DFT results

ordered Mg$_{0.5}$Zn$_{0.5}$O in No. 26 was studied in r2SCAN, where its equilibrium volume at 300 K equals 11.92 Å3/atom, its density at 300 K equals 4.24 g cm⁻³, its bulk modulus K$_{0}$ in the static approximation equals 136 GPa, its bulk modulus at 0 K equals 132 GPa, its bulk modulus at 300 K equals 132 GPa and its constant-pressure heat capacity at 300 K equals 38.4 J/(mol K).

Within r2SCAN, Ba2Au6Ga in P-3m1 is found to have an energy above the hull (EAH) of 96 meV/atom, an atomisation energy per atom of 3.60 eV/atom, an electronic density of states at the Fermi level N(E$_{F}$) of 0.34 per eV per atom, a bare linear specific-heat coefficient γ$_{b}$ of 7.20 mJ/(mol K²), a density of 12.01 g cm⁻³ and a ΔH$_{f}$ (incl. SOC) of -0.526 eV/atom.

Nb4CN3 in Amm2 was studied in PBEsol+DMFT, where its linear specific heat coefficient γ equals 9.192 mJ/(mol K²).

zirconium lead silicide (Zr$_{5}$Pb$_{3}$Si) in No. 193 was studied in r2SCAN, where its heat capacity at constant volume (50 K) equals 81.0 J/(mol K), its heat capacity at constant volume (100 K) equals 154.8 J/(mol K), its heat capacity at constant volume (200 K) equals 200.7 J/(mol K), its heat capacity at constant volume (298 K) equals 212.4 J/(mol K), its heat capacity at constant volume (600 K) equals 221.4 J/(mol K) and its heat capacity at constant volume (1000 K) equals 223.2 J/(mol K).

Within first-order quasi-harmonic phonons in HSE06 (with r²SCAN's k-mesh correction), ScSbO$_{4}$ in No. 14 is found to have an average linear thermal expansion coefficient at 300 K (HSE06) of 3.8 ppm/K, a linear expansion coefficient α averaged over 300–1000 K with the HSE06 hybrid functional of 5.2 ppm/K, an average Grüneisen parameter at 300 K (HSE06) of 0.85, a HSE06 thermal pressure coefficient at 300 K of 2.19 MPa/K, a Reuss bulk modulus B$_{R}$ at 300 K (HSE06) of 189.5 GPa and a constant-pressure heat capacity C$_{p}$ at 300 K (HSE06) of 109.8 J/(mol K).

Within r2SCAN, ZrPdAl$_{2}$ intermetallic in No. 63 is found to have an energy above the hull (EAH) of 35 meV/atom, an atomisation energy per atom of 5.01 eV/atom, an electronic density of states at the Fermi level N(E$_{F}$) of 0.36 per eV per atom, a bare linear specific-heat coefficient γ$_{b}$ of 3.36 mJ/(mol K²) and a density of 6.13 g cm⁻³.

MoPt4 in I4/m was studied in PBEsol+DMFT, where its linear specific heat coefficient γ equals 10.250 mJ/(mol K²).

TiWS$_{2}$Se$_{2}$ in No. 156 was studied in PBEsol+DMFT, where its linear specific heat coefficient γ equals 3.342 mJ/(mol K²).

amorphous (HfO$_{2}$)$_{0.48}$(BaO)$_{0.4}$(TiO$_{2}$)$_{0.12}$ was studied in r²SCAN+rVV10 (remark: a learned potential made the glass), where its S$_{vib}$(300 K) equals 2.95 k_B per atom and its E$_{ZPE}$ equals 59.0 meV/atom.

niobium rhenium sulfide (NbReS$_{4}$) in No. 160 was studied in PBEsol+DMFT, where its linear specific heat coefficient γ equals 11.532 mJ/(mol K²).

amorphous Sn64Zr30Zn6 oxide was studied in r²SCAN+rVV10 (remark: a learned potential made the glass), where its S$_{vib}$(300 K) equals 2.33 k_B per atom and its E$_{ZPE}$ equals 68.2 meV/atom.

Within r2SCAN, Sc$_{2}$HfZr$_{4}$Ti intermetallic in No. 123 is found to have an energy above the hull (EAH) of 109 meV/atom, an atomisation energy per atom of 5.14 eV/atom, an electronic density of states at the Fermi level N(E$_{F}$) of 1.33 per eV per atom, a bare linear specific-heat coefficient γ$_{b}$ of 25.12 mJ/(mol K²), a density of 6.23 g cm⁻³ and a ΔH$_{f}$ (incl. SOC) of 0.090 eV/atom.

vanadium sulfide (V$_{2}$S) in No. 129 was studied in PBEsol+DMFT, where its linear specific heat coefficient γ equals 7.041 mJ/(mol K²).

Within r²SCAN+rVV10, indium zirconium sulfide (In$_{2}$ZrS$_{3}$) in No. 11 is found to have a vibrational contribution to the entropy at 50 K of 45.0 J/(mol K), a vibrational contribution to the entropy at 100 K of 98.4 J/(mol K), a vibrational contribution to the entropy at 200 K of 178.8 J/(mol K), a vibrational contribution to the entropy at 298 K of 233.4 J/(mol K), a vibrational contribution to the entropy at 600 K of 334.8 J/(mol K) and a vibrational contribution to the entropy at 1000 K of 410.4 J/(mol K).

Pd$_{2}$TeSe$_{6}$ in No. 162 was studied in r²SCAN+rVV10, where its energy above the hull (EAH) equals 34 meV/atom, its atomisation energy per atom equals 3.25 eV/atom, its electronic density of states at the Fermi level N(E$_{F}$) equals 0.41 per eV per atom, its bare linear specific-heat coefficient γ$_{b}$ equals 8.64 mJ/(mol K²), its density equals 7.00 g cm⁻³ and its ΔH$_{f}$ (incl. SOC) equals -0.184 eV/atom.

ZnCeSiH in No. 156 was studied in r2SCAN, where its energy above the hull (EAH) equals 0.0 meV/atom, its atomisation energy per atom equals 3.76 eV/atom, its electronic density of states at the Fermi level N(E$_{F}$) equals 0.05 per eV per atom, its bare linear specific-heat coefficient γ$_{b}$ equals 0.44 mJ/(mol K²) and its density equals 5.90 g cm⁻³.

Within r²SCAN+rVV10, amorphous Si$_{0.66}$Zr$_{0.19}$La$_{0.15}$O$_{1.15}$N$_{0.517}$ (remark: a learned potential made the glass) is found to have a S$_{vib}$(300 K) of 1.85 k_B per atom and an E$_{ZPE}$ of 92.3 meV/atom.

Within PBEsol+DMFT, Heusler Co$_{2}$TiGe is found to have a linear specific heat coefficient γ of 25.836 mJ/(mol K²).

Within r²SCAN+rVV10, Ba$_{3}$GeS$_{5}$ in No. 140 is found to have a vibrational contribution to the entropy at 50 K of 49.5 J/(mol K), a vibrational contribution to the entropy at 100 K of 131.4 J/(mol K), a vibrational contribution to the entropy at 200 K of 252.0 J/(mol K), a vibrational contribution to the entropy at 298 K of 333.0 J/(mol K), a vibrational contribution to the entropy at 600 K of 484.2 J/(mol K) and a vibrational contribution to the entropy at 1000 K of 596.7 J/(mol K).

cobalt nickel indium antimonide (CoNi$_{2}$InSb) in No. 187 was studied in PBEsol+DMFT, where its linear specific heat coefficient γ equals 16.880 mJ/(mol K²).

Within PBEsol+DMFT, C54 titanium digermanide (TiGe2) is found to have a linear specific heat coefficient γ of 2.886 mJ/(mol K²).

Within r2SCAN, SrPt2ZnIn in I-4m2 is found to have an energy above the hull (EAH) of 54 meV/atom, an atomisation energy per atom of 4.17 eV/atom, an electronic density of states at the Fermi level N(E$_{F}$) of 0.39 per eV per atom, a bare linear specific-heat coefficient γ$_{b}$ of 4.60 mJ/(mol K²), a density of 10.2 g cm⁻³ and a ΔH$_{f}$ (incl. SOC) of -0.732 eV/atom.

Within r2SCAN, TaCrPd$_{6}$ intermetallic in No. 123 is found to have an energy above the hull (EAH) of 0.0 meV/atom, an atomisation energy per atom of 4.86 eV/atom, an electronic density of states at the Fermi level N(E$_{F}$) of 0.39 per eV per atom, a bare linear specific-heat coefficient γ$_{b}$ of 7.28 mJ/(mol K²), a density of 12.01 g cm⁻³ and a ΔH$_{f}$ (incl. SOC) of -0.353 eV/atom.

Within r2SCAN, La$_{2}$Mg$_{4}$RuPd intermetallic in No. 38 is found to have an energy above the hull (EAH) of 15 meV/atom, an atomisation energy per atom of 3.50 eV/atom, an electronic density of states at the Fermi level N(E$_{F}$) of 0.62 per eV per atom, a bare linear specific-heat coefficient γ$_{b}$ of 11.76 mJ/(mol K²) and a density of 5.13 g cm⁻³.

strontium orthostannate (Sr$_{2}$SnO$_{4}$) in No. 138 was studied in r2SCAN, where its heat capacity at constant volume (50 K) equals 30.1 J/(mol K), its heat capacity at constant volume (100 K) equals 75.6 J/(mol K), its heat capacity at constant volume (200 K) equals 123.2 J/(mol K), its heat capacity at constant volume (298 K) equals 144.9 J/(mol K), its heat capacity at constant volume (600 K) equals 165.9 J/(mol K) and its heat capacity at constant volume (1000 K) equals 171.5 J/(mol K).

Within PBEsol+DMFT, NiPt in P2/m (+1% uniaxial strain along [001]) is found to have a linear specific heat coefficient γ of 16.136 mJ/(mol K²). When unstrained Pt0.5Ni0.5 (alloy, disordered fcc, Fm-3m) is measured, the Sommerfeld coefficient is 12.81 mJ/(mol K²) (polycrystal, disordered, low-temperature specific heat).

Within r2SCAN, TiRhPdAl intermetallic in No. 119 is found to have an energy above the hull (EAH) of 27 meV/atom, an atomisation energy per atom of 5.35 eV/atom, an electronic density of states at the Fermi level N(E$_{F}$) of 0.30 per eV per atom, a bare linear specific-heat coefficient γ$_{b}$ of 2.84 mJ/(mol K²) and a density of 8.18 g cm⁻³.

Within r2SCAN, Sr2CdZnO2S2 in P3m1 is found to have a vibrational contribution to the entropy at 50 K of 28.0 J/(mol K), a vibrational contribution to the entropy at 100 K of 83.2 J/(mol K), a vibrational contribution to the entropy at 200 K of 176.8 J/(mol K), a vibrational contribution to the entropy at 298 K of 244.0 J/(mol K), a vibrational contribution to the entropy at 600 K of 375.2 J/(mol K) and a vibrational contribution to the entropy at 1000 K of 475.2 J/(mol K).

Sr2Ti2As2OF2 in I4/mmm was studied in r2SCAN, where its mass-specific heat capacity at 300 K equals 0.434 J/(g K) and its electronic part of the specific heat equals 0.9 J/(mol K).

Ba2Si5N8 in Pmn21 was studied in r2SCAN, where its heat capacity at constant volume (50 K) equals 30 J/(mol K), its heat capacity at constant volume (100 K) equals 78 J/(mol K), its heat capacity at constant volume (200 K) equals 166 J/(mol K), its heat capacity at constant volume (298 K) equals 231 J/(mol K), its heat capacity at constant volume (600 K) equals 321 J/(mol K) and its heat capacity at constant volume (1000 K) equals 352 J/(mol K).

Nb$_{2}$Au intermetallic in No. 140 was studied in PBEsol+DMFT, where its linear specific heat coefficient γ equals 6.768 mJ/(mol K²).

Within r²SCAN+U, cesium nickel palladium fluoride (CsNiPdF$_{5}$) in No. 74 is found to have a vibrational contribution to the entropy at 50 K of 34.4 J/(mol K), a vibrational contribution to the entropy at 100 K of 85.6 J/(mol K), a vibrational contribution to the entropy at 200 K of 172.0 J/(mol K), a vibrational contribution to the entropy at 298 K of 236.0 J/(mol K), a vibrational contribution to the entropy at 600 K of 364.8 J/(mol K) and a vibrational contribution to the entropy at 1000 K of 464.0 J/(mol K).